According to r2SCAN+U, monoclinic Sr2YMn2FeO9 (#14) has a bulk modulus of 182 GPa.

According to r²SCAN, monoclinic Y8IrGa2 (#12) has a resistivity times mean free path along worst axis of 49.3 ×10⁻¹⁶ Ω m².

At the r²SCAN level, orthorhombic NiPt6Sb (#69) shows a sizes of spin moments (with spin-orbit coupling, Ni) of 0.69 μB and a net spin moment (with spin-orbit coupling) of 1.03 μB per formula unit.

According to r²SCAN, low-cristobalite gallium(III) phosphate has an electron density of states mass of 0.53 m_e, an effective density of conduction states at 300 K of 9.6e+18 per cm³, a distance to the next conduction band of 2.45 eV, a hole mass of 6.1 m_e, a hole density of states mass of 7.0 m_e and an effective density of valence states at 300 K of 4.7e+20 per cm³.

At the r²SCAN level, YAsP4 (P21/m) shows a bulk over shear modulus of 1.57, a longitudinal sound speed of 5.84 km/s, a transverse sound speed of 3.43 km/s, a mean sound speed of 3.80 km/s, a Debye temperature of 410 K and a minimum lattice thermal conductivity of 0.93 W/(m K).

According to r²SCAN, the (100) surface of half-Heusler ScPtSb (F-43m) has an adsorption energy of whole H2 in r2SCAN of -0.19 eV.

According to r2SCAN+rVV10, cubic K3AsSe3 (#198) has an energy above hull of 0.0 meV/atom, a cohesive energy of 3.06 eV/atom and a density of 3.19 g/cm³.

According to r²SCAN, LaY3Sc4O12 (Pm) has a strongest Raman line of 446 cm-1, a strongest Raman line percent of area of 10, a strongest Raman line efficiency of 37 ×10⁻⁹ per cm per sr, a total Raman efficiency of 360 ×10⁻⁹ per cm per sr and a mean electronic permittivity of 4.42.

At the r2SCAN+U+rVV10 level, a neutral F vacancy in CrF5 (Pbcm) (site 4d at 0.02 0.02 0.25, F-rich) shows a defect formation energy of 1.6 eV.

At the r²SCAN level, orthorhombic FeCo2 (#63) shows a mean Bader charge (Fe) of 0.20 e and a mean Bader charge (Co) of -0.10 e.

At the HSE06 level, an I-on-O antisite in orthorhombic Ra2B5O9I (#34) (direct coordinates 0.06 0.28 0.42, Wyckoff symbol 4c) shows a transition level above valence band (+1/0) of 4.01 eV, a transition level below conduction band (+1/0) of 1.33 eV, a transition level above valence band (0/-1) of 4.51 eV and a transition level below conduction band (0/-1) of 0.84 eV.

According to PBEsol, monoclinic BaAuO2 (#12) has an elastic Debye temperature of 223.4 K.

At the r2SCAN with HSE06 band edges level, interstitial H in KAuS5 (Ibam) shows a unpaired electrons (charge +1) of 0.00, a unpaired electrons (charge 0) of 1 and a unpaired electrons (charge -1) of 0.00.

According to r²SCAN, orthorhombic Ti3Al5 (#65) has a plasma frequency of 3.81 eV, a rms Fermi velocity of 4.04 ×10⁵ m/s, a resistivity times mean free path of 15.1 ×10⁻¹⁶ Ω m², a lowest plasma frequency of 3.73 eV, a highest plasma frequency of 3.94 eV and a resistivity times mean free path along best axis of 14.3 ×10⁻¹⁶ Ω m².

According to DD-RSH-CAM, a Sn substitutional on In in orthorhombic IGZO (ZnInGaO4) (#63) has a transition level above valence band (+1/0) of 4.06 eV and a transition level below conduction band (+1/0) of 0.02 eV.

According to PBEsol, monoclinic Sc2Zr2SeS5 (#6) has a volume of 21 Å³ per atom.